Simulation summary

| Crystal | Space group | Method | Remark | Result |
|---|---|---|---|---|
| CuIn3P2Se2 | P-4m2, no. 115 | PBEsol | - | unit-cell volume 198.0 Å³; number of atoms in the cell 8; volume per atom 24.75 Å³ |
| Sr2CoAuIn4 | Amm2, no. 38 | r2SCAN+rVV10 | - | unit-cell volume (16 atoms) 388.7 Å³ |
| YMg4Pd5 | P4/mmm, no. 123 | r2SCAN | - | cell volume (Z = 1) 168.7 Å³ |
| Ba2PtAu3In4 | P-4m2 | r2SCAN | - | cell volume 259.7 Å³; number of formula units Z 1 |
| Re5BC2 | P3m1, no. 156 | r2SCAN | - | cell volume (Z = 1) 90.16 Å³ |
| NpPd2Te | Fm-3m, no. 225 | r2SCAN+rVV10 | - | volume of the unit cell 327.0 Å³; number of atoms in the cell 16; volume per atom 20.44 Å³ |
| SnPb2SiO8 | C2/m, no. 12 | r2SCAN | - | cell volume V 284.4 Å³; number of formula units Z 2 |
| Mg2STe | P3m1, no. 156 | r2SCAN | - | conventional cell volume 111.0 Å³; number of formula units Z 1 |
| HfSn3Zr4S16 | C2/m, no. 12 | PET-MAD-S 1.6+D3(BJ) (machine-learned potential) | - | unit cell volume (Z = 2) 1101 Å³ |
| C6H7ClN2O3 | P2_1/c, no. 14 | r2SCAN+rVV10 | - | conventional cell volume 750.1 Å³; number of formula units Z 4 |
| fcc In | - | PET-OMat-S (machine-learned potential) | - | unit cell volume (4 atoms) 110.1 Å³ |
| K2AlGaSe4 | C2 | HSE06 | - | cell volume V 497.2 Å³; number of formula units Z 2 |
| Al3InN2PAs | Cm | r2SCAN | - | conventional cell volume (Z = 2) 266.0 Å³ |
| K2LiUTe4 | P2/m | r2SCAN+rVV10 | - | unit-cell volume (8 atoms) 273.0 Å³ |
| HfZr3N | Pm-3m | vdW-DF3-opt1 | - | unit cell volume (Z = 1) 92.01 Å³ |
| Ba2N | R-3m, no. 166 | PET-MAD-S 1.6 (machine-learned potential) | - | unit-cell volume (hexagonal axes) 307.2 Å³; number of formula units Z 3 |
| Cu2SnSb | R3m, no. 160 | r2SCAN | - | cell volume V (hexagonal axes) 238.7 Å³; number of atoms in the cell 12; volume per atom 19.90 Å³ |
| Rb2AgFeCl6 | R-3m, no. 166 | r2SCAN+U+rVV10 | - | unit cell volume (hexagonal axes, Z = 6) 1573 Å³; volume per atom 26.22 Å³ |
| Dy2CrO6 | C2/c, no. 15 | r2SCAN | - | unit cell volume (36 atoms) 437.8 Å³ |
| FeOCl | Pmmn, no. 59 | rev-vdW-DF2 | not the ground state | cell volume (Z = 2) 94.21 Å³ |
| MoWCoAl6 | P2, no. 3 | r2SCAN | - | unit cell volume (Z = 1) 130.0 Å³ |
| Ta2Ru3Al | Cmmm | PBEsol | - | cell volume (Z = 2) 176.7 Å³; volume per atom 14.72 Å³ |
| L12 NiAu3 | - | OFR2 | - | volume of the conventional unit cell (Z = 1) 62.03 Å³ |
| KAg3ZrSe2S2 | Cmm2, no. 35 | PBEsol | - | cell volume 477.0 Å³; number of atoms in the cell 18; volume per atom 26.50 Å³ |
| SrNi2Ge | P63/mmc | r2SCAN+rVV10 | - | cell volume 150.2 Å³; number of atoms in the cell 8 |
| Al3GaN4 | P3m1, no. 156 | PBEsol | - | volume of the unit cell 85.52 Å³; number of formula units Z 1 |
| hexagonal Rb3Bi | - | r2SCAN+rVV10 | - | unit cell volume (Z = 2) 402.1 Å³ |
| AuInS2 | P2_1, no. 4 | r2SCAN+rVV10 | - | cell volume (Z = 2) 193.1 Å³ |
| MgHg2S3 | Cc, no. 9 | SevenNet-l3i5 (machine-learned potential) | - | conventional cell volume 618.8 Å³; number of formula units Z 4 |
| cristobalite-type GeO2 | P4_12_12, no. 92 | PBEsol | doubtful | conventional cell volume (12 atoms) 178.3 Å³ |
| In2GaGe3 | Pm, no. 6 | PBEsol | - | unit-cell volume 124.4 Å³; number of atoms in the cell 6; volume per atom 20.74 Å³ |
| RuAl7 | Fmmm, no. 69 | r2SCAN | - | unit cell volume 478.6 Å³; number of atoms in the cell 32 |